- ZrVAg (P4/nmm), (100) surface, 10.7 Å film: r²SCAN+SOC DOS within ~0.2 eV of E_F 1.010 states/eV per atom
- Zr2MgIn (Cmmm, orthorhombic): AM05 DOS within ~0.2 eV of E_F 0.811 states/eV per atom, average v_F 3.332 10⁵ m/s
- SrMoO3 (Imma), +2.25% shear strain between [100] and [001]: OFR2 (remark: doubtful) DOS within ~0.2 eV of E_F 0.410 states/eV per atom
- HfNbSnS6 (P312, trigonal): WC DOS within ~0.2 eV of E_F 0.245 states/eV per atom
- In3AlN3As (P3m1, trigonal): LAK DOS within ~0.2 eV of E_F 0.061 states/eV per atom
- TaPt (Pmma, orthorhombic), +1% uniaxial strain along [001]: GGA-PBEsol DOS within ~0.2 eV of E_F 0.817 states/eV per atom, average v_F 3.898 10⁵ m/s, E(ε) − E(0) 1.714 meV/atom, applied uniaxial stress (σ > 0 for tension) 3.457 GPa
- Ni3Te2Se4 (C2/m, monoclinic), (110) slab, 10.8 Å film: DFT-LDA DOS within ~0.2 eV of E_F 0.692 states/eV per atom
- Ca2Rh3Pt (R-3m, rhombohedral), at 2.5 GPa: DFT-LDA DOS within ~0.2 eV of E_F 0.766 states/eV per atom
- rock-salt GaP (Fm-3m, cubic): r²SCAN DOS within ~0.2 eV of E_F 0.508 states/eV per atom, average v_F 8.078 10⁵ m/s
- Mo4IrRhCo2 (P4/mmm, tetragonal): LDA (VWN) DOS within ~0.2 eV of E_F 0.602 states/eV per atom
- Y6GaAs2, slab model of the (10-10) surface, about 14 Å thick (on the ordered crystal's own axes): GGA-PBEsol DOS within ~0.2 eV of E_F 1.298 states/eV per atom
- Pd2Ag2Al (I4/mmm, tetragonal): GGA-PBEsol DOS within ~0.2 eV of E_F 0.272 states/eV per atom, Voigt–Reuss–Hill shear modulus 50.88 GPa, E_VRH 136.9 GPa, C11 222.8 GPa, C12 92.04 GPa, C13 130.6 GPa
- Hf3Sc2Zn (P4/mmm): r²SCAN DOS within ~0.2 eV of E_F 1.100 states/eV per atom
- Ca3AgMg2 (P4/mmm, tetragonal), on the lattice of Ca3AgIn2: HSE DOS within ~0.2 eV of E_F 0.673 states/eV per atom
- TaNb2Pd3 (P4/mmm): SG4 DOS within ~0.2 eV of E_F 0.807 states/eV per atom
- BaAgGaSn2 (I-4m2, tetragonal): r²SCAN DOS within ~0.2 eV of E_F 0.300 states/eV per atom, orientationally averaged unscreened plasma frequency 3.163 eV, ω_p (basal plane) 3.379 eV, unscreened plasma frequency along c 2.677 eV, bulk resistivity × MFP, directional mean 34.48 10⁻¹⁶ Ω m², ρ_0λ within the basal plane 30.43 10⁻¹⁶ Ω m²